DFT results

Calculations on V2Hf4Ge5 (Ibam) with r2SCAN+rVV10 yield a density of states within about 0.4 eV of the Fermi energy of 0.481 states/eV per atom.